Simulation summary

[DFT-PBEsol] Sn2SiC (space group P3m1, trigonal): volume of the conventional unit cell = 151.9 Å³, number of atoms in the cell = 8
[DFT-r2SCAN] VFe5Al2 (space group R-3m, rhombohedral) (remark: doubtful: the cell isn't fully relaxed): volume of the conventional unit cell (hexagonal axes, Z = 3) = 279.4 Å³, volume per atom = 11.64 Å³
[PET-OMat-S (machine-learned potential)] GeSi5 (space group R32, rhombohedral): volume of the conventional unit cell (hexagonal axes) = 752.1 Å³, number of atoms in the cell = 36
[DFT-PBE] α-quartz GeO2 (space group P3121): volume of the conventional unit cell (Z = 3) = 129.4 Å³
[DFT-PBEsol] LaZrSi (space group P4/nmm, tetragonal): volume of the conventional unit cell (Z = 2) = 143.5 Å³, volume per atom = 23.92 Å³
[DFT-r2SCAN] BaLa8CoSi6O26 (space group P3, trigonal): volume of the conventional unit cell (Z = 1) = 579.6 Å³
[DFT-r2SCAN] PbZrO3 (space group R-3, rhombohedral): volume of the conventional unit cell (hexagonal axes) = 517.4 Å³, number of formula units Z = 6
[rev-vdW-DF2] ReAg2Cl6 (space group R-3, rhombohedral): volume of the conventional unit cell (hexagonal axes) = 614.4 Å³, number of atoms in the cell = 27